monoclinic UNa2B2O7 (C2/c) by DFT-HSE06 → calculated band gap 4.06 eV
monoclinic C6H13Cl2NO5 (P21) by r²SCAN+rVV10 shifted to the HSE06 gap → refractive index at long wavelengths 1.61, electronic permittivity 2.59, refractive index at 589 nm 1.62, birefringence at long wavelengths 0.052, birefringence at 589 nm 0.056, Abbe number 62
orthorhombic Sn2Cu (Pnma) by DFT-r2SCAN → unscreened plasma energy of free electrons 6.63 eV, least unscreened plasma energy over polarisations 6.15 eV, lowest plasmon 13.65 eV, plasmonic quality −ε1/ε2 at 633 nm 1.1, sunlight absorbed by an opaque piece 19 %, daylight through a 10 nm film 13 %
SrCa2Se3 (P-3m1), interstitial Sr by r²SCAN+rVV10 with HSE06 band edges (remark: further charges may be stable) → transition level above valence band (+2/+1) 2.78 eV, transition level below conduction band (+2/+1) 0.19 eV, transition level above valence band (+1/0) 2.92 eV, transition level below conduction band (+1/0) 0.05 eV
orthorhombic GaIn2Sr6 (Fmmm) by DFT-r2SCAN → states at the Fermi level 0.74 per eV per atom
tetragonal Al4CoGdSi2 (P4/mmm) by DFT-r2SCAN → electrons per atom (filled shells, Al 3p) 2.1, band centre from the Fermi level (filled shells, Al 3p) -4.27 eV, electrons per atom (filled shells, Si 3p) 3.0, band centre from the Fermi level (filled shells, Si 3p) -4.17 eV
HfRuSi2 (Immm) by DFT-r2SCAN → plasma frequency 2.26 eV, rms Fermi velocity 3.08 ×10⁵ m/s, resistivity times mean free path 32.8 ×10⁻¹⁶ Ω m², lowest plasma frequency 1.73 eV, highest plasma frequency 3.04 eV, resistivity times mean free path along best axis 19.5 ×10⁻¹⁶ Ω m²
orthorhombic Sc4ZnSe3 (Cmmm) by DFT-r2SCAN → interband ε2 (0.5 eV) 50, interband ε2 (0.75 eV) 29, interband ε2 (1 eV) 24, interband ε2 (1.25 eV) 18, interband ε2 (1.5 eV) 15, interband ε2 (2 eV) 9.9
hexagonal Rb3Ta3O12B2 (P-62m) by DFT-r2SCAN → volume 13.4 Å³ per atom
orthorhombic Nb3NaO8 (Pmmn) by DFT-r2SCAN → mean Bader basin volume (Na) 9.6 Å³, mean Bader basin volume (Nb) 9.7 Å³, mean Bader basin volume (O) 16.3 Å³
GdNiP (P63/mmc), (10-14) surface, ending in NiP over 2 Gd by DFT-r2SCAN → outer atoms move out from slab middle (Ni) -0.21 Å, outer atoms move out from slab middle (P) -0.16 Å
Al on InGaP2(110) by DFT-r2SCAN → interface energy 0.24 J/m²